DyNiBi (F-43m)
functional: DFT-r2SCAN
frequency of the highest polar LO mode: 177 cm-1

BeZnSi2P4 (I-4), holes
functional: HSE06 + spin-orbit coupling
Seebeck coefficient S at T = 300 K and doping concentration 1e+18 cm⁻³: 547 μV/K
Seebeck coefficient S at T = 300 K and doping concentration 1e+19 cm⁻³: 352 μV/K
Seebeck coefficient S at T = 300 K and doping concentration 1e+20 cm⁻³: 176 μV/K
Seebeck coefficient S at T = 300 K and doping concentration 1e+21 cm⁻³: 53 μV/K

LiNa4Pa3Te8 (R-3m, no. 166)
functional: r2SCAN+rVV10
DOS(EF) (with SOC): 0.59 per eV per atom

linnaeite (tricobalt tetrasulfide)
functional: DFT-r2SCAN
largest spin magnetic moment in an atom-centered sphere: 2.00 μ_B

NaPbF3 (R3c)
functional: DFT-r2SCAN
rigidity modulus: 14 GPa
E: 36 GPa

ClNd3O8Si2 (Pnma, no. 62)
functional: DFT-r2SCAN
electron effective mass along c: 0.80 m_e
effective electron mass in the a direction: 0.81 m_e
electron m* (∥ b): 7.2 m_e

rock-salt beryllium telluride
functional: r2SCAN+rVV10
ΔEf: 0.1 eV/atom

F5MgV (P2_1/c, no. 14)
functional: r2SCAN+U
⟨q_Bader⟩(Mg): 1.81 e
⟨q_Bader⟩(V): 2.14 e
⟨q_Bader⟩(F): -0.79 e

GaNi2Y2 (Immm, no. 71)
functional: DFT-r2SCAN
ρλ figure of merit along the worst transport axis: 27.3 ×10⁻¹⁶ Ω m²

Pt2TaW3 (Cmmm, no. 65)
functional: optPBE-vdW
V/N: 16 Å^3/atom

Li6Bi7Te14 (R-3)
functional: r2SCAN+rVV10
bulk modulus B0: 32 GPa

C18H6Mn3O12 (P2_1/c, no. 14)
functional: r2SCAN+rVV10 shifted to the HSE06 gap
photon energy hν at the 1 per micron onset of direct absorption: 3.13 eV
theoretical optical absorption onset relative to Eg: 0.04 eV
photon energy hν at the 10 per micron onset of direct absorption: 4.66 eV
α_dir(589 nm): 0.00 per μm
ideal solar cell efficiency for a 0.5 μm thick absorber with direct absorption only: 1.6 %

Al6CaMg2O12 (P-6, no. 174)
functional: DFT-r2SCAN
linear pressure coefficient of Eg: 17.2 meV/GPa
theoretical ∂Eg/∂(ln V): -3.73 eV
theoretical direct band gap deformation potential ∂Eg,dir/∂ln V: -3.62 eV
B: 217 GPa

Hg3K6O (C2/m, no. 12)
functional: DFT-r2SCAN
remark: without LO-TO splitting
highest phonon wavenumber at q = 0 (without LO–TO splitting): 285 cm-1

CH6N6O5 (P-1)
functional: r2SCAN+rVV10
carbon 2p occupation number per atom: 1.8
centroid of the occupied C 2p PDOS (E_VBM = 0): -6.33 eV
hydrogen 1s occupation number per atom: 0.4
centroid of the occupied H 1s PDOS (E_VBM = 0): -7.73 eV
oxygen 2p occupation number per atom: 4.5
centroid of the occupied O 2p PDOS (E_VBM = 0): -2.92 eV

CaO6OsTl2 (C2/m, no. 12)
functional: r2SCAN shifted to the HSE06 gap
zero-frequency electronic refractive index: 3.01
ion-clamped dielectric constant: 9.06
refractive index at 589 nm: 4.70
birefringence in the long-wavelength limit: 0.047
refractive-index anisotropy at 589 nm: 0.138
photon energy hν at the 1 per micron onset of direct absorption: 1.87 eV

HO4V2 (Pm, no. 6)
functional: r2SCAN+U
H-site Vzz: 3.48 ×10²¹ V/m²
EFG asymmetry (H): 0.07
magnitude of CQ(H): 0.240 MHz
frequency of the uppermost H NQR line: 0.184 MHz

Hf6Sb2Ti (P-62m, no. 189)
functional: DFT-r2SCAN
magnitude of CQ(Sb): 19.3 MHz
frequency of the uppermost Sb NQR line: 5.78 MHz

CsTe4TlY2 (P-6m2, no. 187)
functional: DFT-HSE06
remark: without LO-TO splitting
highest phonon wavenumber at q = 0 (without LO–TO splitting): 193 cm-1

HgZn3Te4 (Pmn21), interstitial Te
functional: r2SCAN+rVV10 with HSE06 band edges
unpaired electron number in the q = +2 state: 0.00
unpaired electron number in the q = +1 state: 1
unpaired electron number in the q = 0 state: 0.00

CuGeMg (P4/nmm, no. 129)
functional: DFT-r2SCAN
light transmittance τv of a 10 nm layer: 57 %
energy width ΔE of the hyperbolic window: 0.00 eV
mean ε2 over 800–2500 nm (interband only, no Drude term): 20

Co2Mn2TiZr (P-4m2, no. 115)
functional: DFT (LDA)
remark: doubtful: it includes the strain energy of another functional's geometry
ΔEf: -0.3 eV/atom

PtSeTe (P3m1, no. 156)
functional: r2SCAN+rVV10
⟨q_Bader⟩(Pt): -0.19 e
⟨q_Bader⟩(Te): 0.42 e
⟨q_Bader⟩(Se): -0.23 e

PdSSe (P3m1, no. 156), atomically thin sheet, 5 layers thick
functional: r2SCAN+D3(BJ)
energy of cleavage: 0.7 J m-2

CCeN2Zr2 (C2/m, no. 12)
functional: DFT-PBEsol
rigidity modulus: 139 GPa
E: 343 GPa

hP12-tungsten diboride (P6_3/mmc, no. 194)
functional: vdW-DF-cx
ΔEf: -0.4 eV/atom

stibivanite-2O (O5Sb2V)
functional: r2SCAN+U
E_above_hull: 15 meV atom⁻¹
mass per unit volume: 5.16 g cm⁻³
formation energy E_f calculated with spin–orbit coupling (SOC): -1.858 eV/atom
experiment: density 5.26 g/cm³ (stibivanite-2O, calculated from X-ray cell)

CrO6SbZr (P4_2nm, no. 102), temp. 300 K
functional: r2SCAN+U
median mean free path (MFP) of heat-conducting phonons: 72 nm
median phonon group velocity (heat-carrying modes): 3.9 km/s
κ-weighted median phonon relaxation time: 16 ps

Ag2Au2Sn (P4/mbm, no. 127)
functional: DFT-r2SCAN
bare conduction-electron plasma energy Ep: 6.30 eV
unscreened plasma energy (minimum over polarisation directions): 6.15 eV
lowest plasmon frequency: 10.71 eV
LSPR quality factor −ε′/ε″ (λ = 633 nm): 1.5
fraction of incident sunlight absorbed by an opaque specimen: 20 %
light transmittance τv of a 10 nm layer: 29 %

BIn2Mg2Rh4 (I4/mmm, no. 139)
functional: DFT-r2SCAN
absorption cross section per unit volume of a small sphere in water from 400 to 700 nm: 20 μm²/μm³
absorption cross section per unit volume of a small sphere in water from 700 to 1350 nm: 5.7 μm²/μm³

AmO8V2Y (I-4m2, no. 119)
functional: DFT-HSE06
theoretical VBM–CBM gap: 2.9 eV

Ba3Sb2P (P-62m)
functional: r2SCAN+rVV10
K/G: 2.04
speed of sound (longitudinal): 3.41 km/s
S-wave velocity VS: 1.86 km/s
average sound velocity: 2.07 km/s
ΘD: 182 K
theoretical minimum κL: 0.34 W/(m K)